Computed values

Q: What does r2SCAN + SOC give for In$_{2}$Te$_{2}$S (space group Imm2, No. 44)?
A: The undoped conductivity over relaxation time (900 K) is 0.0014 ×10¹⁸ per Ω m s.

Task: estimate the r2SCAN + SOC result for AuBS2 (space group C2/c).
Answer: undoped conductivity over relaxation time (900 K) 0.00084 ×10¹⁸ per Ω m s

Q: What does r2SCAN + SOC give for CrCa$_{2}$N$_{3}$ (space group P-1, No. 2) (remark: The undoped crystal's own electrons and holes change the coefficient by 10 μV/K or more up to 10¹⁹ per cm³ at 900 K, and the second set's often at heavier doping and lower temperature too. Those values, of which some even have their sign reversed, hang on the gap, and on giving electrons and holes the same relaxation time. r2SCAN usually makes a gap too narrow. HSE06 gives these bands a gap of 2.04 eV)?
A: The undoped conductivity over relaxation time (600 K) is 0.00067 ×10¹⁸ per Ω m s and the undoped conductivity over relaxation time (900 K) is 0.028 ×10¹⁸ per Ω m s.

Q: What does r2SCAN + SOC give for Ruddlesden-Popper Zr$_{3}$Ba$_{4}$S$_{10}$ (space group I4/mmm, No. 139) (remark: The undoped crystal's own electrons and holes change the coefficient by 10 μV/K or more up to 10¹⁸ per cm³ at 600 K and up to 10¹⁹ at 900 K, and the second set's often at heavier doping and lower temperature too. Those values, of which some even have their sign reversed, hang on the gap, and on giving electrons and holes the same relaxation time. r2SCAN usually makes a gap too narrow. HSE06 gives these bands a gap of 1.18 eV)?
A: The undoped conductivity over relaxation time (a, 600 K) is 0.016 ×10¹⁸ per Ω m s and the undoped conductivity over relaxation time (a, 900 K) is 0.28 ×10¹⁸ per Ω m s.

Q: What does HSE06 + SOC give for ordered Sc$_{2}$Se$_{2.5}$S$_{0.5}$ (space group C2/m, No. 12)?
A: The undoped conductivity over relaxation time (300 K) is 0.00097 ×10¹⁸ per Ω m s, the undoped conductivity over relaxation time (600 K) is 0.12 ×10¹⁸ per Ω m s and the undoped conductivity over relaxation time (900 K) is 0.78 ×10¹⁸ per Ω m s.

Q: What does r2SCAN + SOC give for RhBa$_{2}$TeO$_{6}$ (space group R-3m, No. 166) (remark: The undoped crystal's own electrons and holes change the coefficient by 10 μV/K or more up to 10¹⁸ per cm³ at 900 K, and the second set's often at heavier doping and lower temperature too. Those values hang on the gap, and on giving electrons and holes the same relaxation time. r2SCAN usually makes a gap too narrow. HSE06 gives these bands a gap of 1.47 eV)?
A: The undoped conductivity over relaxation time (600 K) is 0.0031 ×10¹⁸ per Ω m s and the undoped conductivity over relaxation time (900 K) is 0.076 ×10¹⁸ per Ω m s.

Q: What does HSE06 + SOC give for YPd2Sb (space group Fm-3m)?
A: The undoped conductivity over relaxation time (300 K) is 190 ×10¹⁸ per Ω m s, the undoped conductivity over relaxation time (600 K) is 190 ×10¹⁸ per Ω m s and the undoped conductivity over relaxation time (900 K) is 190 ×10¹⁸ per Ω m s.

Q: What does r2SCAN + SOC give for Ag$_{2}$Ba$_{3}$Te$_{4}$ (space group C2/m, No. 12)?
A: The undoped conductivity over relaxation time (best conducting, 900 K) is 0.00098 ×10¹⁸ per Ω m s, the undoped conductivity over relaxation time (second, 900 K) is 0.00051 ×10¹⁸ per Ω m s and the undoped conductivity over relaxation time (third, 900 K) is 0.00024 ×10¹⁸ per Ω m s.